Computed values

Co3NiFe4 (No. 229); r²SCAN; net magnetic moment per f.u.: 18.30 μ_B
CaV3O6 (No. 14); r²SCAN+U; net magnetic moment per f.u.: 5.0 μ_B
L12 Mn3Sb (Pm-3m); r²SCAN; net magnetic moment per f.u.: 11.37 μ_B
KMn3AlO8 (No. 8); r²SCAN+U; net magnetic moment per f.u.: 0.00 μ_B